Simulation summary

With r2SCAN+U, we obtain for MgVO₃ (space group P1̄) a density of 4.09 g/cc.
Calculations on Ta₅Nb₂W₅ (space group C2/m) with DFT-r2SCAN yield a density of 16.39 g/cc, an energy relative to competing phases of 30 meV/atom, an E_coh of 7.77 eV/atom and a DOS at the Fermi level of 0.81 per eV per atom.
With r2SCAN+rVV10, we obtain for amorphous In70Si30 oxide (remark: a learned potential made the glass) a density of 5.508 g/cc, a modulus of elasticity of 92.791 GPa, an average number of nearest neighbors per cation of 5.112, a mean bond length ⟨d⟩ of 2.031 Å and a formation energy per atom (E_form) of -2.172 eV/atom.
Calculations on SrCaO₂ (space group P4/mmm) with DFT-r2SCAN yield a density of 4.25 g/cc, an energy relative to competing phases of 54 meV/atom and an E_coh of 5.43 eV/atom.
Calculations on Y3Au4Ge2Si2 (space group Immm) with DFT-r2SCAN yield a density of 9.76 g/cc.
Calculations on CsCdBr3 (space group P63/mmc) with r2SCAN+rVV10 yield a density of 4.79 g/cc, an energy relative to competing phases of -19 meV/atom and an E_coh of 2.81 eV/atom. In experiments on it, the density is 4.77 g/cm³ (hexagonal).
With DFT-r2SCAN, we obtain for ScCu₃ (space group Pm3̄n) (remark: elastically unstable) a density of 7.07 g/cc.
With DFT-r2SCAN, we obtain for Hf₃ScP₂ (space group P4̄m2) a density of 10.13 g/cc, a ⟨d_NN⟩ of 2.692 Å, a unit-cell edge length a of 3.774 Å, a cell length c of 7.392 Å and a mean P-site bond distance (CN = 9) of 2.745 Å.
With r2SCAN+rVV10, we obtain for alpha-diarsenic tritelluride a density of 6.04 g/cc, an energy relative to competing phases of -7 meV/atom and an E_coh of 2.73 eV/atom. In experiments on it, the density is 6 g/cm³ (300 K) and the cohesive energy is 2.64 eV per atom (heats of formation).
With r2SCAN+rVV10, we obtain for a-TiGaTaOx (Ti:Ga:Ta = 57:37:6) (remark: a learned potential made the glass) a density of 4.702 g/cc, a modulus of elasticity of 117.810 GPa, an average number of nearest neighbors per cation of 5.319, a mean bond length ⟨d⟩ of 1.931 Å and a formation energy per atom (E_form) of -2.841 eV/atom.
With DFT-r2SCAN, we obtain for Mo₉Se₁₁ (space group P6₃/m) a density of 5.96 g/cc, an energy relative to competing phases of 52 meV/atom, an E_coh of 4.49 eV/atom and a DOS at the Fermi level of 0.45 per eV per atom.
With r2SCAN+rVV10, we obtain for Co2Se (space group Cmcm) a density of 6.97 g/cc.
With DFT-r2SCAN, we obtain for Hf₅BN₄ (space group I4/m) a density of 13.23 g/cc, an energy relative to competing phases of -1 meV/atom, an E_coh of 7.43 eV/atom and a DOS at the Fermi level of 0.23 per eV per atom.
With DFT-r2SCAN, we obtain for CoNi3Be4 (space group Cmmm) a density of 6.56 g/cc, an energy relative to competing phases of -4 meV/atom, an E_coh of 4.66 eV/atom and a DOS at the Fermi level of 0.16 per eV per atom.
Calculations on a-Si-Al-O-N (cation ratio Si:Al = 56:44, N/(N+O) = 0.09) with r2SCAN+rVV10 (remark: a learned potential made the glass) yield a density of 2.65 g/cc.
With DFT-r2SCAN, we obtain for TiNb2B6 (space group R-3m) a density of 6.12 g/cc, an energy relative to competing phases of -3 meV/atom, an E_coh of 6.97 eV/atom and a DOS at the Fermi level of 0.24 per eV per atom.
Calculations on Rh₅Pt (space group Cmmm) with DFT-r2SCAN yield a density of 14.05 g/cc, an energy relative to competing phases of 0 meV/atom, an E_coh of 5.50 eV/atom and a DOS at the Fermi level of 1.35 per eV per atom.
Calculations on YbNiAl₂ (space group Cmcm) with DFT-r2SCAN yield a density of 6.75 g/cc, an energy relative to competing phases of -29 meV/atom, an E_coh of 4.05 eV/atom and a DOS at the Fermi level of 1.26 per eV per atom.
Calculations on TaCoIr₂ (space group P4/mmm) with DFT-r2SCAN yield a density of 18.40 g/cc, an energy relative to competing phases of 5 meV/atom, an E_coh of 7.27 eV/atom and a DOS at the Fermi level of 0.47 per eV per atom.
With r2SCAN+rVV10, we obtain for Mg₂Ti(CN₂)N₂ (space group Pm) (no spin) a density of 3.38 g/cc and an E_coh of 5.59 eV/atom.
Calculations on Ti₃Mn₅In (space group Imm2) with DFT-PBEsol yield a density of 7.597 g/cc, a ⟨d_NN⟩ of 2.438 Å, a unit-cell edge length a of 2.903 Å, a lattice parameter b of 8.793 Å, a cell length c of 9.131 Å and a mean interatomic distance between titanium and its 12 nearest neighbouring atoms of 2.709 Å.
Calculations on amorphous Sb50Ga13Ge7S30 with r2SCAN+rVV10 (remark: a learned potential made the glass; the alloy has partly unmixed) yield a density of 5.04 g/cc.
With r2SCAN+U, we obtain for Fe₂GeO₅ (space group P1̄) a density of 4.95 g/cc and an energy relative to competing phases of 28 meV/atom.
With DFT-r2SCAN, we obtain for Hf₂Ir₃Sn₂ (space group R3m) a density of 14.8 g/cc.
Calculations on Sr₂AgCd (space group Amm2) with DFT-r2SCAN yield a density of 4.865 g/cc, a ⟨d_NN⟩ of 3.172 Å, a unit-cell edge length a of 4.767 Å, a lattice parameter b of 4.621 Å, a cell length c of 12.26 Å and a mean Cd-site bond distance (CN = 2) of 2.900 Å.
Calculations on BiGaS3 (space group P21/m) with r2SCAN+rVV10 yield a density of 4.84 g/cc, an energy relative to competing phases of 59 meV/atom and an E_coh of 3.54 eV/atom.
With r2SCAN+rVV10, we obtain for a-Si-B-O-N (cation ratio Si:B = 91:9, N/(N+O) = 0.24) (remark: a learned potential made the glass) a density of 2.402 g/cc, a modulus of elasticity of 90.322 GPa, an average number of nearest neighbors per cation of 3.873, a mean bond length ⟨d⟩ of 1.641 Å and a formation energy per atom (E_form) of -2.367 eV/atom.
Calculations on Os3Ge (space group Pm-3m) with DFT-PBEsol yield a density of 18.82 g/cc, a ⟨d_NN⟩ of 2.717 Å, a unit-cell edge length a of 3.843 Å and a mean Os-site bond distance (CN = 12) of 2.717 Å.
Calculations on Ra₂Al (space group C2/m) with optB86b-vdW yield a density of 5.47 g/cc, an energy relative to competing phases of 74 meV/atom and a DOS at the Fermi level of 1.44 per eV per atom.
With r2SCAN+U, we obtain for YCo4Au3O12 (space group Im-3) a density of 9.39 g/cc and a formation energy with SOC of -1.212 eV/atom.
Calculations on Cu₆FeSnS₈ (space group F4̄3m) with DFT-r2SCAN yield a density of 4.57 g/cc, an energy relative to competing phases of 12 meV/atom, an E_coh of 3.85 eV/atom and a DOS at the Fermi level of 0.56 per eV per atom.
With DFT-r2SCAN, we obtain for SrS₃O₉ (space group P2₁) a density of 2.85 g/cc.